monoclinic As2Se3, Br substituting for Se (Br_{Se}), Wyckoff 4e, x = 0.13, y = 0.62, z = 0.6; DFT-HSE06; donor level (0/+1) above E_v: 1.13 eV; donor level (0/+1) below E_c: 0.94 eV; acceptor level (−1/0) above E_v: 1.68 eV; acceptor level (−1/0) below E_c: 0.39 eV
Pu2N2F in C2/m; DFT-r2SCAN; J_s: 1.36 T